Calculated properties

compound & space group & theory & electron-phonon coupling λ with 0.05 electrons per atom in r2SCAN & logarithmic mean energy of the phonons that couple with 0.05 electrons per atom in r2SCAN [meV] & superconducting temperature by anisotropic theory with 0.05 electrons per atom in r2SCAN [K] & superconducting temperature with 0.05 electrons per atom in r2SCAN [K] \\
\hline
bismuth scandium telluride (BiScTe$_3$) & #160 & r2SCAN & 0.23 & 9.6 & 0.0 & 0.0 \\